Formula  Space group  System  Functional  r2SCAN BTE lattice thermal conductivity at 300 K, averaged over x, y and z [W/m·K]  κ_lat along the lowest-conductivity axis (T = 300 K, BTE, r²SCAN) [W/m·K]  κL anisotropy (max/min) at 300 K from the r²SCAN phonon BTE  Average phonon linewidth-to-frequency ratio at 300 K from the Boltzmann transport equation with r2SCAN [%]  Ratio of coherence conductivity κc to total lattice thermal conductivity κL at 300 K (BTE with the r2SCAN functional) [%]
Bi4Y2O8Te  P4/mmm, No. 123  temperature: 300  Boltzmann equation in r2SCAN  3.01  0.76  5.46  4.38  11.80